DFT results

According to r²SCAN, Ba2GaTaO6 [P4/mmm] has a unit-cell volume of 132.7 Å³ and a number of atoms in the cell of 10.

At the HSE03 level, Ga6CoLa [P4/mmm] shows a unit-cell volume (Z = 1) of 144.6 Å³ and a volume per atom of 18.07 Å³.

According to r²SCAN, Ga3NiTi12 [Pmmm] has a unit-cell volume (16 atoms) of 253.4 Å³ and a volume per atom of 15.84 Å³.

According to PBE0, trigonal CsNO3 has a unit-cell volume of 831.1 Å³ and a number of atoms in the cell of 45.

According to r²SCAN+U, Ti2WO6 [P-31m] has a unit-cell volume of 96.12 Å³ and a number of atoms in the cell of 9.

According to HSE, ZnMgS2 [P3m1] has a unit-cell volume of 77.88 Å³ and a number of formula units Z of 1.

According to r²SCAN, NiCo2GeSi2 [P4/mmm] has a unit-cell volume (6 atoms) of 67.45 Å³.

According to SevenNet-0 (machine-learned potential), Ni2MnSb [P6_3/mmc] has a unit-cell volume (8 atoms) of 117.9 Å³.